First-principles data

Within DFT-r2SCAN, Y6CS5 (space group C2/m) is found to have a bulk modulus B_0 of 98 GPa.